DFT results

formula & symmetry & system & functional & remark & result \\
\hline
C8H18Br4Si2 & P-1 & - & r²SCAN+rVV10 shifted to the HSE06 gap & - & n(589 nm) at 44° from c 1.72; RI at 589 nm (vibration direction 37° from b) 1.75; refractive index (589 nm, nearly ⊥ bc plane) 1.80 \\
h-BN & P6₃/mmc & Co-for-B substitution & r²SCAN+rVV10 with HSE06 band edges & - & PL FWHM (300 K, electron capture, initial charge +1) 0.52 eV \\
Ge₂Sb₂Te₅(0001)/GeSe(001) interface & - & - & r²SCAN+rVV10 with HSE06 band edges & - & valence band offset Ev(Ge₂Sb₂Te₅) − Ev(GeSe) 0.02 eV; conduction band offset Ec(Ge₂Sb₂Te₅) − Ec(GeSe) -0.98 eV \\
BaCuScS3 & Cmcm & Ba vacancy & DFT-HSE06 & - & (0/-) CTL above the VBM 0.03 eV; (0/-) CTL below the CBM 1.74 eV; (-/2-) CTL above the VBM 0.13 eV; (-/2-) CTL below the CBM 1.64 eV \\
monoclinic intermetallic Co₂Ag₂Ir₃ & Cm & +1.6% biaxial strain in the (001) plane & DFT-PBEsol & - & lattice parameter along the a axis 9.331 angstrom; unit cell dimension b 2.736 angstrom; lattice parameter c 7.673 angstrom; density 15.43 g/cm^3; ⟨dNN⟩ 2.548 angstrom; shortest Ir–neighbor distance in the first coordination shell 2.509 angstrom \\
monoclinic Fe₂VS₄ (iron vanadium sulfide) & Cm & - & DFT-r2SCAN & - & energy separation to the next valence band of the same spin 0.01 eV \\
wurtzite ZnO & - & In-for-Zn substitution paired with a Mg-for-Zn substitution & DFT-HSE06 & - & binding energy for (In_Zn-Mg_Zn)⁺ formed from In_Zn⁺ + Mg_Zn⁰ (positive if bound) 0.00 eV \\
InGaN₂(010) [wurtzite (10-10)]/CdO(100) interface & - & - & r²SCAN+rVV10 & - & separation work 1.46 J m⁻²; d_min (film–substrate) 2.20 angstrom; interfacial dipole 1.09 eV \\
orthorhombic LaCrS₃ (lanthanum chromium sulfide) & Pnma & - & DFT-r2SCAN & - & transport spin polarization for the optimal current direction 0.00 %; maximal altermagnetic spin-splitting energy 0.00 eV; average AM spin splitting 0.000 eV; energy of the lowest non-altermagnetic order relative to the lowest altermagnetic order 0.0 meV per magnetic atom \\
Ag₂F(101̄0)/Ca₄P₂O(001) interface & - & - & r²SCAN+rVV10 & - & d_min (film–substrate) 2.16 angstrom; interfacial dipole 1.22 eV \\
orthorhombic RbMgTiF₆ (rubidium magnesium titanium fluoride) & Imma & - & r²SCAN+U & - & mean Bader atomic volume of rubidium 30.2 Å3; mean Bader atomic volume of magnesium 4.4 Å3; mean Bader atomic volume of titanium 8.0 Å3; mean Bader atomic volume of fluorine 15.7 Å3 \\
orthorhombic Sr₂GeO₄ & Fddd & hole transport & HSE06+SOC & - & thermopower S with 1e+18 carriers/cm³ at room temperature 721 uV/K; thermopower S with 1e+19 carriers/cm³ at room temperature 523 uV/K; thermopower S with 1e+20 carriers/cm³ at room temperature 326 uV/K; thermopower S with 1e+21 carriers/cm³ at room temperature 137 uV/K \\
cubic perovskite SrGeO₃ & - & neutral O-site vacancy & r²SCAN with the RPA's correction & - & RPA-corrected E_vac (most electronegative element) 3.75 eV \\
triclinic Li₂PaSnCl₈ (lithium protactinium tin chloride) & P1̄ & - & r²SCAN+rVV10 & - & effective mass of electrons 41.00 m0 \\
orthorhombic SiS2 & Ibam & at 300 K & r²SCAN+rVV10 & - & a-axis lattice thermal conductivity of a single 100 nm grain 0.94 W/mK; lattice thermal conductivity along the b axis within a single 100 nm grain 1.1 W/mK; κL along c in a single 100 nm grain 26 W/mK \\
Mg4Au3Ge & P4/mmm & - & DFT-r2SCAN & - & K0 81 GPa \\
rhombohedral Li₅NCl₂ & R3̄m & - & optB86b-vdW & - & magnetization M 0.0 μB/atom \\
HgZn4S3Se2 & R3m & - & DFT-PBEsol & - & wavenumber of the lowest-lying optical phonon at the Brillouin zone centre (negative if imaginary) 21.98 cm-1 \\
monoclinic Cs₂YGaBr₆ (cesium yttrium gallium bromide) & P2₁/c & - & r²SCAN+rVV10 & - & me* at 12° from the ab-plane normal 0.81 m0; electron effective mass along [010] 0.90 m0; electron effective mass in a direction tilted 12 degrees from the a axis 1.2 m0 \\
rhombohedral intermetallic Sc₃Zn₈Al & R3m & - & DFT-r2SCAN & - & degree of spin polarisation at the Fermi energy 22 % \\
tetragonal Li₃NbO₄ (lithium niobium oxide) & I4/mmm & +1.5% biaxial strain in the (110) plane, other dimensions held & DFT-HSE06 & - & theoretical minimum direct band gap 2.731 eV; ΔE vs. the undeformed cell 3.327 meV atom⁻¹; avg. in-plane stress (+ = tension) 3.862 GPa \\
trigonal Ga₂Ge₇ (gallium germanide) & P3̄m1 & - & DFT-r2SCAN & - & volume per atom 22 Å³ per atom \\
monoclinic La₆Sb₅S & C2/m & - & r²SCAN+rVV10 & - & elastic modulus c46 19.7 GPa \\
tetragonal intermetallic Pr₉Ga₄(100) & I4/m & outermost layer a half-occupied layer of Pr, subsurface Pr and PrGa & DFT-r2SCAN & - & outward shift δz of outer Pr atoms with respect to mid-slab -0.27 angstrom \\
monoclinic AgBO₂ & C2/c & - & r²SCAN+rVV10 & - & elastic modulus c46 2.9 GPa \\
CoNiAl2 & Fm-3m & - & DFT-r2SCAN & - & E_form -0.6 eV/atom \\
monoclinic PbTi₂O₆ (lead titanium oxide) & C2/m & Al-for-Pb substitution, in equilibrium with the phases into which the crystal would decompose & r²SCAN with HSE06 band edges & - & defect formation energy ΔHD,q (q = +3, EF = EV) -1.62 eV; defect formation energy ΔHD,q (q = 0, EF = EV) 2.82 eV; defect formation energy ΔHD,q (q = -1, EF = EV) 3.61 eV \\
FeS₂(100) contacted by Cu(100) & - & - & r²SCAN+rVV10 with HSE06 band edges & this method failed a lab check: a barrier's change between two metals on one substrate & Ec − EF at the interface 0.416 eV; EF − Ev at the interface 1.82 eV \\
tetragonal LaAu₂F₈ (lanthanum gold fluoride) & I422 & - & DFT-r2SCAN & - & E_form -2.3 eV/atom \\
rhombohedral KTlAg₂Br₆ (potassium thallium silver bromide) & R3 & - & DFT-r2SCAN & - & r2SCAN gap without SOC 0.55 eV \\
tetragonal PdPtTeSe & P4₂2₁2 & - & DFT-HSE06 & - & magnetization M 0.0 μB/atom \\
monoclinic Cd₃Hg₃Se₅Te & C2/m & - & MACE-MPA-0 (machine-learned potential) & - & E_form -0.2 eV/atom \\